Simulation summary

RuNi4(010) surface (Immm), film thickness 3.5 Å
functional: PBEsol+DMFT
Sommerfeld coefficient γ: 56.15 mJ/(mol K²)

MoMnIr2 (P4/mmm)
functional: PBEsol+DMFT
Sommerfeld coefficient γ: 19.104 mJ/(mol K²)

Pb2HfNbO6 (I4mm)
functional: PBEsol+DMFT
Sommerfeld coefficient γ: 23.01 mJ/(mol K²)

BaRu2O6 (P-31m)
functional: PBEsol+DMFT
Sommerfeld coefficient γ: 10.665 mJ/(mol K²)

TiNb3Co7Cu (R3m)
functional: PBEsol+DMFT
Sommerfeld coefficient γ: 53.40 mJ/(mol K²)

PtNi4Cu4(100) surface (I4/mmm), film thickness 3.8 Å
functional: PBEsol+DMFT
Sommerfeld coefficient γ: 152.28 mJ/(mol K²)

Ti6O (P-31m)
functional: PBEsol+DMFT
Sommerfeld coefficient γ: 13.531 mJ/(mol K²)

TiPt2Al4 (R-3m), (10-11) surface, 10.9 Å film
functional: PBEsol+DMFT
Sommerfeld coefficient γ: 15.274 mJ/(mol K²)